Simulation summary

r2SCAN+rVV10 run on HgSn2Br6 in C2/m finished: cell volume V (Z = 2) = 549.9 Å³, volume per atom = 30.55 Å³
optPBE-vdW run on full-Heusler NbRu2Ga finished: cell volume V (16 atoms) = 239.3 Å³, volume per atom = 14.96 Å³
DFT (r2SCAN) run on Ti26Ta3Nb3N32 in R3m finished: cell volume V (hexagonal axes) = 1866 Å³, number of atoms in the cell = 192, volume per atom = 9.720 Å³
hybrid DFT (HSE06) run on BaCaH2O2At2 in Cm finished: cell volume V = 415.0 Å³, number of formula units Z = 2
DFT (PBEsol) run on B3As2Sb in P-4m2 finished: cell volume V = 179.0 Å³, number of atoms in the cell = 12, volume per atom = 14.92 Å³
hybrid DFT (HSE06) run on V3PtN in Pm-3m finished: cell volume V = 58.55 Å³, number of atoms in the cell = 5, volume per atom = 11.71 Å³
DFT (LDA) run on HgCuSTe in R3m finished: cell volume V (hexagonal axes) = 553.4 Å³, number of formula units Z = 6
PET-MAD-S 1.6+D3(BJ) (machine-learned potential) run on Cd4SSe2Te in I-42m finished: cell volume V (16 atoms) = 462.2 Å³
DFT (r2SCAN) run on Li4CuNBr2 in Immm finished: cell volume V = 275.3 Å³, number of atoms in the cell = 16
r2SCAN+D3(BJ) run on Bi4As2Se3 in P-3m1 finished: cell volume V = 251.3 Å³, number of atoms in the cell = 9, volume per atom = 27.93 Å³
PET-MAD-S 1.6 (machine-learned potential) run on Al4N3P in Cm finished: cell volume V (Z = 2) = 201.5 Å³
MACE-MPA-0 (machine-learned potential) run on CuNbO3 in C2/m finished: cell volume V = 585.5 Å³, number of atoms in the cell = 40